Computed values

Q: What does DFT-LDA give for Fe2Pt3 [R-3m]?
A: The unit-cell volume (hexagonal axes) is 201.6 Å³, the number of formula units Z is 3 and the volume per atom is 13.44 Å³.

Q: What does GGA-PBEsol give for HfPdCuIn [F$\bar{4}$3m, No. 216]?
A: The unit-cell volume (Z = 4) is 263.9 Å³.